Simulation summary

Q: What does r2SCAN give for Ca2Pt4Ga3Al [P-4m2]?
A: The unscreened plasma energy of free electrons is 4.16 eV, the least unscreened plasma energy over polarisations is 3.34 eV, the lowest plasmon is 13.89 eV, the plasmonic quality −ε1/ε2 at 633 nm is 0.77, the sunlight absorbed by an opaque piece is 32 % and the daylight through a 10 nm film is 32 %.

Q: What does r2SCAN give for F4NpO2Tl2 [C2/m, monoclinic]?
A: The magnetisation is 0.073 T.